AgAu3 (Pm-3m) | PET-OMAD-S (machine-learned potential) | cell volume: 67.38 Å³ | number of atoms in the cell: 4
trigonal Y3Cu3SeS5 (P31m) | r²SCAN | cell volume (Z = 1): 248.9 Å³
tetragonal Ta5W4Mo (P4/mmm) | rev-vdW-DF2 | cell volume: 167.0 Å³ | number of formula units Z: 1
trigonal MgZn4CdO6 (P3m1) | PET-OMAD-S+D3(BJ) (machine-learned potential) | cell volume: 146.9 Å³ | number of atoms in the cell: 12